DFT results

Task: estimate the DFT-LDA result for Li₂FeO₂ (#164) (remark: another spin order may be lower).
Answer: total magnetic moment 4.0 μB per formula unit

Task: estimate the r2SCAN meta-GGA result for Y2NS (R-3m).
Answer: magnetic moment 0.00 μB per formula unit

Task: estimate the GGA-PBEsol result for TaNi₄ (#166) (remark: another spin order may be lower).
Answer: net moment 1.50 μB/formula unit

Q: What does r2SCAN+D4 give for Ta₄Sb₇Se₁₇ (#143)?
A: The total spin moment is 0.00 μB per formula unit.

Q: What does r2SCAN+U+rVV10 give for Cr₆O₁₁ (#2)?
A: The magnetic moment is 14.00 μB per formula unit.

Q: What does DFT-LDA give for Lu₂CoNi₃ (#166) (remark: another spin order may be lower)?
A: The magnetic moment is 0.57 μB per formula unit.

Task: estimate the GGA-PBE result for Ti₄Fe₅Sb₄ (#215).
Answer: total magnetic moment per formula unit 1.19 μB

Task: estimate the r2SCAN meta-GGA result for TiTaMoCo (P4mm).
Answer: net magnetic moment 0.00 μB per formula unit